## Ba1 Mg1 Sn6 (P4/mmm)
DFT (r2SCAN) results
theoretical band gap: 0.00 eV

## Ba8 Cu2 Ni1 (C2/m)
r2SCAN+rVV10 results
D(EF): 0.73 per eV per atom